Calculated properties

InCrO3 in R3c, (11-20) surface / HSE06, as a correction to r2SCAN+rVV10 / surface ionization potential from the HSE06 hybrid functional: 6.73 eV / E_vac − E_CBM (HSE06, most stable face): 3.31 eV
CuCdGaS3 in Cm, (010) facet, atoms: as cut, against: water / HSE06, as a correction to r2SCAN+rVV10 / surface ionization potential from the HSE06 hybrid functional: 5.02 eV / surface HSE06 electron affinity: 3.55 eV